First-principles data

When Fr₃RbCu₄ in Pmmm, orthorhombic is calculated with DFT-r2SCAN, the volume of the conventional unit cell is 320.0 Å³ and the number of formula units Z is 1.

When GeSc₂S₂Te₂ in I4̄m2, tetragonal is calculated with MACE-MPA-0 (machine-learned potential), the volume of the conventional unit cell is 351.6 Å³ and the number of atoms in the cell is 14.

We ran PBE+U on Co₂Zn₂Nb₂O₉ in P3̄c1, trigonal and found that its cell volume (Z = 2) is 342.6 Å³.

We ran DFT-PBEsol on CoPt in P2/m, monoclinic and found that its conventional cell volume is 77.68 Å³ and its number of formula units Z is 3.

We ran OFR2 on Li₈Ge in I4/mmm, tetragonal and found that its unit cell volume (Z = 2) is 310.9 Å³.

We ran r2SCAN+U on LiFeRhO₄ in Imma, orthorhombic and found that its cell volume V (Z = 4) is 287.3 Å³.

When La₂NCl in R3̄m, rhombohedral is calculated with DFT-r2SCAN, the volume of the conventional unit cell (hexagonal axes) is 264.2 Å³ and the number of atoms in the cell is 12.

When Zr3TaN in Pm-3m is calculated with DFT-r2SCAN, the volume of the conventional unit cell (Z = 1) is 90.81 Å³ and the volume per atom is 18.16 Å³.

We ran DFT-r2SCAN on MgHe₂TiF₆ in Fm3̄m, cubic and found that its cell volume V is 458.8 Å³ and its number of atoms in the cell is 40.

We ran rigid-ion Morse (force field) on SnSiGeO6 in P1 and found that its volume of the unit cell is 146.3 Å³ and its number of formula units Z is 1.

When LiSr2CuH6 in Pm-3m is calculated with DFT-r2SCAN, the volume of the conventional unit cell (Z = 4) is 430.0 Å³.

When PbBeZn₂Se₄ in P3m1, trigonal is calculated with DFT-PBEsol, the unit cell volume (8 atoms) is 190.8 Å³.